scheelite-type SrMoO$_4$ by PBE0 => formation energy -2.59 eV per atom [lab value: formation enthalpy -1561.1 kJ/mol, or -2.6966 eV/atom (298 K)]
EuPtTiTe$_5$ (space group P2$_1$/m) by r2SCAN meta-GGA (remark: the magnetic order is undecided) => total magnetic moment per atom 0.88 Bohr magnetons per atom
Mn$_3$PtS$_8$ (space group R-3m) by r2SCAN+rVV10 => frequency of the highest phonon mode 383 cm-1, centroid of the phonon DOS 245 cm-1, equivalent Debye temperature for the first phonon frequency moment 471 K, largest phonon band gap 37 cm-1, zero-point energy 45.6 meV per atom, heat capacity per unit mass at constant volume and 298 K 0.427 J/(g K)
L10 PtCd by r2SCAN meta-GGA => rigidity modulus 53.8 GPa, elastic modulus 145 GPa, ν 0.35, crystallographic density D$_x$ 15 g/cc, bulk modulus 159 GPa, elastic anisotropy index Aᵁ 0.63